Pr5Ru19P12 (P-62m), 99Ru Mössbauer effect
functional: DFT (r2SCAN)
⟨δ⟩ relative to Ru metal: -0.42 mm/s

Y6Ru5Zn (Cmmm), 99Ru Mössbauer effect
functional: DFT (r2SCAN)
⟨δ⟩ relative to Ru metal: -0.15 mm/s

Hf2Ru5B2As (P4/mbm), 99Ru Mössbauer effect
functional: DFT (r2SCAN)
⟨δ⟩ relative to Ru metal: -0.31 mm/s